With r²SCAN, we obtain for SmPO₄ (samarium phosphate) (space group P2₁/c) (after r2SCAN+rVV10 structural relaxation) (remark: of the electrons alone, at long wavelengths) a refractive index of 1.82 and a Δn of 0.0657.
Calculations on ScMoO4 (space group P2/c) with HSE06, on the structure from r²SCAN, of the electrons alone, at long wavelengths yield a refractive index of 2.318 and a Δn of 0.123.